Crystal & Functional & Shortest nearest-neighbour distance across the interface [Å] & Dipole potential step across the interface [eV] \\
\hline
film of V$_2$AlC(0001) on InF$_3$(0001) & r2SCAN+rVV10 & 1.90 & 0.0107 \\